Simulation summary

At the DFT (r2SCAN) level, AuGaSSe (space group I2_12_12_1, orthorhombic) shows an E_form of -0.4 eV atom⁻¹.

At the hybrid DFT (HSE06) level, the gold indium bismuth antimonide Au6In2BiSb3 (space group Pm, monoclinic) (remark: doubtful: it includes the strain energy of another functional's geometry) shows an E_form of -0.1 eV atom⁻¹.

At the DFT (r2SCAN) level, Mg5Tc2N8 (space group Pc) shows an E_form of -0.6 eV atom⁻¹.

According to r2SCAN+rVV10, HgAl2Br8 (space group C2/m) has an E_form of -1.0 eV atom⁻¹.